DFT (r2SCAN) run on Fe6B2P (Immm) finished: g(EF) = 0.53 per eV per atom
hybrid DFT (HSE06) run on AlIn2Ga3PAs5 (R3) finished: density ρ = 4.994 g/cc, average nearest-neighbour interatomic distance = 2.468 Å, unit-cell parameter a = 7.057 Å, lattice parameter c = 20.16 Å, avg. distance from In to its 4 NNs = 2.593 Å, avg. distance from Al to its 4 NNs = 2.430 Å
r2SCAN+rVV10 run on Ag₂Pd₅Th (I4/mmm), (116)-oriented surface finished: surface energy per unit area = 1.67 J/m^2
r2SCAN+rVV10 run on rhombohedral NaTmS₂(0001) grown on hexagonal BN(0001) finished: work of interfacial separation = 0.30 J/m^2, minimum atom–atom distance between film and substrate = 2.69 Å, interfacial dipole energy = -0.07 eV
r2SCAN+rVV10 run on orthorhombic NiGe(011) grown on tetragonal Li₂CN₂(101) finished: minimum atom–atom distance between film and substrate = 2.10 Å, interfacial dipole energy = 2.09 eV
hybrid DFT (HSE06) run on Zr3O3N2 (Cm) finished: calculated bandgap energy = 3.88 eV
DFT-PBEsol run on O₆Sb₂U (P3̄m1) finished: calculated min. direct gap = 1.144 eV
hybrid DFT (HSE06) run on K₃La₂PrS₆ (C2/m) (remark: 4f levels left out) finished: calculated bandgap energy = 3.36 eV
HSE06, corrected for spin-orbit coupling run on orthorhombic barium iodide finished: ΔHf = -2.00 eV atom⁻¹ [experimental value: formation enthalpy -605.4 kJ/mol (C23, 298 K)]
DFT (r2SCAN) run on Al₄Ir₂Y (Pnma) finished: Y 4d PDOS at EF (states/eV/Y atom) = 0.78, Ir 5d PDOS at EF (states/eV/Ir atom) = 0.46, Al 3p PDOS at EF (states/eV/Al atom) = 0.36
r2SCAN+rVV10 run on LaPdBi (F-43m), at 300 K finished: 50% thermal conductivity accumulation frequency at 100 nm grain size = 58 cm-1, 90% thermal conductivity accumulation frequency at 100 nm grain size = 92 cm-1
DFT (r2SCAN) run on GePd₃Se (Pmc2₁) finished: imaginary part of the interband dielectric function at 0.5 eV = 68, imaginary part of the interband dielectric function at 0.75 eV = 43, imaginary part of the interband dielectric function at 1 eV = 35, imaginary part of the interband dielectric function at 1.25 eV = 31, imaginary part of the interband dielectric function at 1.5 eV = 26, imaginary part of the interband dielectric function at 2 eV = 18